DFT results

When Ag7 Al2 Sr3 in R-3m, #166 is calculated with r2SCAN, the worst-axis ρ<sub>0λ</sub> is 22.5 ×10⁻¹⁶ Ω m².
When a neutral missing O atom (VO) in Ba1 In2 O4 in P2<sub>1</sub>/c, #14 (Wyckoff 4e, x = 0.28, y = 0.2, z = 0.82, oxygen-rich growth conditions) is calculated with r2SCAN, the unrelaxed defect formation energy is 4.32 eV and the change in net magnetisation is 0.0 μB.
We ran PBEsol+SOC on S6 Sb2 V1 in R3, #146 and found that its density of states N(E) averaged over approximately E<sub>F</sub> ± 0.2 eV is 0.388 states/eV per atom.
When Ca3Cu2Ni(PO4)4 in P21 is calculated with r2SCAN+U, the E<sub>form</sub> is -2.55 eV per atom.
We ran r2SCAN+rVV10 with HSE06 band edges on Fe substituting for W (FeW) in 2H-WS<sub>2</sub> (at the defect's most favorable μ limit) and found that its defect formation energy at the valence band maximum (q = +2) is 2.61 eV, its defect formation energy at the valence band maximum (q = +1) is 2.23 eV, its defect formation energy at the valence band maximum (q = 0) is 2.44 eV, its defect formation energy at the valence band maximum (q = -1) is 3.01 eV, its defect formation energy at the valence band maximum (q = -2) is 4.35 eV and its defect formation energy at the valence band maximum (q = -3) is 5.90 eV.
When an interstitial H atom paired with Ge substituting for La (H<sub>i</sub>–Ge<sub>La</sub>) in hexagonal La<sub>2</sub>O<sub>3</sub> is calculated with HSE06, the metastable (+2/+1) double donor level above the valence band is 3.91 eV and the metastable (+2/+1) double donor level below the conduction band is 1.39 eV.
When electron carriers in Na6 P4 W1 in P6<sub>3</sub>mc, #186 is calculated with HSE06+SOC, the S (300 K, doping 1e+18 cm⁻³) is -639 μV K⁻¹, the S (300 K, doping 1e+19 cm⁻³) is -442 μV K⁻¹, the S (300 K, doping 1e+20 cm⁻³) is -248 μV K⁻¹ and the S (300 K, doping 1e+21 cm⁻³) is -84 μV K⁻¹.
We ran PET-OMat-S (machine-learned potential) on Pb2MnO3 in Immm (remark: not the ground state) and found that its softest optical mode frequency at q = 0 (negative if unstable) is -120.1 cm^-1.